{"formula": "Tl2CdGeSe4", "sg": "No. 121", "xc": "HSE06 under pressure (with r²SCAN's cells and pressures)", "dE_g/d(ln V) (HSE06) [eV]": 3.13, "change in the lowest direct HSE06 energy gap per unit volumetric strain [eV]": 3.13, "absolute value of the hydrostatic deformation potential of the HSE06 band gap [eV]": 3.13}
{"formula": "NiSi3P4", "sg": "I-42m", "case": "-4.5% biaxial strain in the (001) plane", "xc": "PET-OMat-S+D3(BJ) (machine-learned potential)", "ΔE vs. the undeformed cell [meV atom⁻¹]": 31.81, "direction-averaged in-plane stress σip (positive for tension) [GPa]": -6.942}
{"formula": "Na3Cu4Se4", "sg": "No. 10", "xc": "DFT-PBEsol", "net magnetization [μB per atom]": 0.00}
{"formula": "LuPtAs", "sg": "No. 216", "xc": "r²SCAN+D4", "V/N [Å³/atom]": 20.2}